Computed values

[DFT (r2SCAN)] hexagonal CuNi₆V (space group P6̄m2, no. 187): plasma energy ħω_p = 2.43 eV, rms electron group velocity at E_F = 1.73 ×10⁵ m/s, bulk resistivity × electron mean free path = 16.1 ×10⁻¹⁶ Ω m², minimum plasma energy ħω_p = 2.29 eV, largest principal plasma frequency = 2.68 eV, ρ_0λ along the best axis = 11.4 ×10⁻¹⁶ Ω m²
[DFT (r2SCAN)] tetragonal AlPdSr (space group P4/nmm, no. 129): plasma energy ħω_p = 5.13 eV, rms electron group velocity at E_F = 6.32 ×10⁵ m/s, bulk resistivity × electron mean free path = 12.8 ×10⁻¹⁶ Ω m², minimum plasma energy ħω_p = 2.59 eV, largest principal plasma frequency = 6.01 eV, ρ_0λ along the best axis = 9.58 ×10⁻¹⁶ Ω m²
[DFT (r2SCAN)] monoclinic Mo₅W₄V₄ (space group C2/m, no. 12): plasma energy ħω_p = 6.10 eV, rms electron group velocity at E_F = 6.76 ×10⁵ m/s, bulk resistivity × electron mean free path = 9.49 ×10⁻¹⁶ Ω m², minimum plasma energy ħω_p = 5.94 eV, largest principal plasma frequency = 6.37 eV, ρ_0λ along the best axis = 8.59 ×10⁻¹⁶ Ω m²
[DFT (r2SCAN)] hexagonal Zn₂NiSr₂P₃ (space group P6₃/mmc, no. 194): plasma energy ħω_p = 2.54 eV, rms electron group velocity at E_F = 4.25 ×10⁵ m/s, bulk resistivity × electron mean free path = 38.6 ×10⁻¹⁶ Ω m², minimum plasma energy ħω_p = 0.11 eV, largest principal plasma frequency = 3.11 eV, ρ_0λ along the best axis = 25.8 ×10⁻¹⁶ Ω m²
[DFT (r2SCAN)] monoclinic Au₄PdTi (space group C2/m, no. 12): plasma energy ħω_p = 3.25 eV, rms electron group velocity at E_F = 3.95 ×10⁵ m/s, bulk resistivity × electron mean free path = 20.6 ×10⁻¹⁶ Ω m², minimum plasma energy ħω_p = 3.03 eV, largest principal plasma frequency = 3.35 eV, ρ_0λ along the best axis = 19.2 ×10⁻¹⁶ Ω m²
[DFT (r2SCAN)] orthorhombic In₅Rh₆Y (space group Cmmm, no. 65): plasma energy ħω_p = 3.57 eV, rms electron group velocity at E_F = 5.09 ×10⁵ m/s, bulk resistivity × electron mean free path = 21.6 ×10⁻¹⁶ Ω m², minimum plasma energy ħω_p = 3.35 eV, largest principal plasma frequency = 3.72 eV, ρ_0λ along the best axis = 16.4 ×10⁻¹⁶ Ω m²
[r²SCAN+U+rVV10] trigonal Mn₃BrCl₇ (space group P3m1, no. 156): plasma energy ħω_p = 0.83 eV, rms electron group velocity at E_F = 1.00 ×10⁵ m/s, bulk resistivity × electron mean free path = 76.8 ×10⁻¹⁶ Ω m², minimum plasma energy ħω_p = 0.23 eV, largest principal plasma frequency = 1.00 eV, ρ_0λ along the best axis = 53.2 ×10⁻¹⁶ Ω m²
[DFT (r2SCAN)] SrRhAsF (space group P4/nmm): plasma energy ħω_p = 3.32 eV, rms electron group velocity at E_F = 4.98 ×10⁵ m/s, bulk resistivity × electron mean free path = 22.9 ×10⁻¹⁶ Ω m², minimum plasma energy ħω_p = 0.15 eV, largest principal plasma frequency = 4.07 eV, ρ_0λ along the best axis = 15.3 ×10⁻¹⁶ Ω m²
[DFT (r2SCAN)] orthorhombic In₅Mg₆Sr₃ (space group Immm, no. 71): plasma energy ħω_p = 3.41 eV, rms electron group velocity at E_F = 4.85 ×10⁵ m/s, bulk resistivity × electron mean free path = 23.4 ×10⁻¹⁶ Ω m², minimum plasma energy ħω_p = 2.37 eV, largest principal plasma frequency = 3.85 eV, ρ_0λ along the best axis = 18.7 ×10⁻¹⁶ Ω m²
[DFT (r2SCAN)] UAs2 (space group Pnma): plasma energy ħω_p = 1.27 eV, rms electron group velocity at E_F = 2.08 ×10⁵ m/s, bulk resistivity × electron mean free path = 71.9 ×10⁻¹⁶ Ω m², minimum plasma energy ħω_p = 1.08 eV, largest principal plasma frequency = 1.47 eV, ρ_0λ along the best axis = 59.4 ×10⁻¹⁶ Ω m²
[DFT (r2SCAN)] cubic Rh₃Y₂La₂ (space group I2₁3, no. 199): plasma energy ħω_p = 2.38 eV, rms electron group velocity at E_F = 3.08 ×10⁵ m/s, bulk resistivity × electron mean free path = 28.0 ×10⁻¹⁶ Ω m²
[DFT (r2SCAN)] tetragonal PtIrFe₂ (space group I4/mmm, no. 139): plasma energy ħω_p = 4.72 eV, rms electron group velocity at E_F = 4.72 ×10⁵ m/s, bulk resistivity × electron mean free path = 11.1 ×10⁻¹⁶ Ω m², minimum plasma energy ħω_p = 3.70 eV, largest principal plasma frequency = 6.28 eV, ρ_0λ along the best axis = 6.37 ×10⁻¹⁶ Ω m²
[DFT (r2SCAN)] orthorhombic Ga₃IrCa₄ (space group Pmm2, no. 25): plasma energy ħω_p = 3.39 eV, rms electron group velocity at E_F = 4.49 ×10⁵ m/s, bulk resistivity × electron mean free path = 20.3 ×10⁻¹⁶ Ω m², minimum plasma energy ħω_p = 2.26 eV, largest principal plasma frequency = 4.05 eV, ρ_0λ along the best axis = 14.2 ×10⁻¹⁶ Ω m²
[DFT (r2SCAN)] cubic Zn₂Mn₃N (space group P4₁32, no. 213): plasma energy ħω_p = 1.58 eV, rms electron group velocity at E_F = 1.63 ×10⁵ m/s, bulk resistivity × electron mean free path = 36.0 ×10⁻¹⁶ Ω m²
[DFT (r2SCAN)] monoclinic Ru₆Nb₅Zr (space group P2/m, no. 10): plasma energy ħω_p = 3.65 eV, rms electron group velocity at E_F = 3.76 ×10⁵ m/s, bulk resistivity × electron mean free path = 15.6 ×10⁻¹⁶ Ω m², minimum plasma energy ħω_p = 3.19 eV, largest principal plasma frequency = 3.92 eV, ρ_0λ along the best axis = 13.2 ×10⁻¹⁶ Ω m²
[r²SCAN+rVV10] La2SbP (space group P4/mmm): plasma energy ħω_p = 0.56 eV, rms electron group velocity at E_F = 3.36 ×10⁵ m/s, bulk resistivity × electron mean free path = 564 ×10⁻¹⁶ Ω m², minimum plasma energy ħω_p = 0.54 eV, largest principal plasma frequency = 0.58 eV, ρ_0λ along the best axis = 534 ×10⁻¹⁶ Ω m²